Task: estimate the r2SCAN meta-GGA result for alpha-lead dioxide.
Answer: percentage change in lattice constant a for a volume change of 1% 0.10, percent change in lattice parameter b per 1% change in volume 0.55 and Δc/c (%) per 1% ΔV/V 0.35

Task: estimate the r²SCAN+rVV10 result for chalcopyrite silver indium telluride.
Answer: percentage change in lattice constant a for a volume change of 1% 0.34 and Δc/c (%) per 1% ΔV/V 0.33

Task: estimate the r2SCAN meta-GGA result for monoclinic yttrium oxide (C2/m, #12).
Answer: percentage change in lattice constant a for a volume change of 1% 0.49, percent change in lattice parameter b per 1% change in volume 0.24 and Δc/c (%) per 1% ΔV/V 0.31

Task: estimate the r2SCAN meta-GGA result for CaSi2B2O8 (Pnma).
Answer: percentage change in lattice constant a for a volume change of 1% 0.50, percent change in lattice parameter b per 1% change in volume 0.23 and Δc/c (%) per 1% ΔV/V 0.28

Q: What does r2SCAN meta-GGA give for dicobalt germanide (Pnma, #62)?
A: The percentage change in lattice constant a for a volume change of 1% is 0.45, the percent change in lattice parameter b per 1% change in volume is 0.28 and the Δc/c (%) per 1% ΔV/V is 0.26.

Task: estimate the r²SCAN+U result for Fe3Si2O8 (P21/c).
Answer: percentage change in lattice constant a for a volume change of 1% 0.43, percent change in lattice parameter b per 1% change in volume 0.29 and Δc/c (%) per 1% ΔV/V 0.27

Q: What does r²SCAN+rVV10 give for graphite (carbon) (P63/mmc, #194)?
A: The percentage change in lattice constant a for a volume change of 1% is 0.03 and the Δc/c (%) per 1% ΔV/V is 0.94.

Task: estimate the r2SCAN meta-GGA result for Bi2BrErO4 (P4/mmm, #123).
Answer: percentage change in lattice constant a for a volume change of 1% 0.17 and Δc/c (%) per 1% ΔV/V 0.66

Task: estimate the r2SCAN meta-GGA result for BSi2Ti6 (P-62m, #189).
Answer: percentage change in lattice constant a for a volume change of 1% 0.30 and Δc/c (%) per 1% ΔV/V 0.40

Q: What does r2SCAN meta-GGA give for Zr2Co2In (P4/mbm)?
A: The percentage change in lattice constant a for a volume change of 1% is 0.30 and the Δc/c (%) per 1% ΔV/V is 0.41.

Q: What does r2SCAN meta-GGA give for HT-clinoenstatite magnesium metasilicate?
A: The percentage change in lattice constant a for a volume change of 1% is 0.30, the percent change in lattice parameter b per 1% change in volume is 0.45 and the Δc/c (%) per 1% ΔV/V is 0.30.

Q: What does r2SCAN meta-GGA give for orthorhombic dinickel germanide?
A: The percentage change in lattice constant a for a volume change of 1% is 0.59, the percent change in lattice parameter b per 1% change in volume is 0.18 and the Δc/c (%) per 1% ΔV/V is 0.24.

Q: What does r²SCAN+U give for CoSb2O6 (P42/mnm)?
A: The percentage change in lattice constant a for a volume change of 1% is 0.40 and the Δc/c (%) per 1% ΔV/V is 0.20.

Task: estimate the r2SCAN meta-GGA result for CaV2O6 (C2/m).
Answer: percentage change in lattice constant a for a volume change of 1% 0.72, percent change in lattice parameter b per 1% change in volume 0.02 and Δc/c (%) per 1% ΔV/V 0.14

Q: What does r2SCAN meta-GGA give for AlHf3N (Cmcm, #63)?
A: The percentage change in lattice constant a for a volume change of 1% is 0.29, the percent change in lattice parameter b per 1% change in volume is 0.39 and the Δc/c (%) per 1% ΔV/V is 0.32.

Q: What does r2SCAN meta-GGA give for Ge4Y3 (Cmcm, #63)?
A: The percentage change in lattice constant a for a volume change of 1% is 0.35, the percent change in lattice parameter b per 1% change in volume is 0.28 and the Δc/c (%) per 1% ΔV/V is 0.36.

Task: estimate the r2SCAN meta-GGA result for LaRuSi2 (P21/m, #11).
Answer: percentage change in lattice constant a for a volume change of 1% 0.23, percent change in lattice parameter b per 1% change in volume 0.45 and Δc/c (%) per 1% ΔV/V 0.32